Compound	Space group	Case	Method	Result
ordered Mg0.25Zn0.75S0.5Se0.5	Pm, no. 6	-	r²SCAN	highest zone-centre vibration of the computed cell 368.3 cm⁻¹
Sr3Sc2O5Se	P4/mmm	-	HSE	electronic permittivity 4.18; refractive index 2.04; birefringence 0.004; reflectance below the gap 0.118; electronic polarisability 22.4 Å³ per formula unit
NbIrCuAl	P42/mmc	-	r²SCAN	energy of formation -0.40 eV per atom
Ba2LaAg5S6	C2/m, no. 12	temperature: 300 K	r²SCAN	cubic forces at classical thermal displacements percent of harmonic 25; four phonon percent of heat carrying phonons scattering 20; tunnelling percent of conductivity 29
CsBaTi5NbBi4Sb4	Fmm2	-	r2SCAN+rVV10	volume 26.2 Å³ per atom
Ga7As3Sb4	R3	-	PET-MAD-S 1.6 (machine-learned potential)	lowest optical phonon at the zone centre (negative if imaginary) 70.70 cm⁻¹
VNi6Si	P4/mmm, no. 123	-	r²SCAN	nearest neighbours (Ni–Ni) 2.46 Å; nearest neighbours (Ni–Si) 2.46 Å; nearest neighbours (V–Ni) 2.47 Å
CaPdAu4	F-43m, no. 216	-	PET-OMAD-S (machine-learned potential)	lowest optical phonon at the zone centre (negative if imaginary) 35.39 cm⁻¹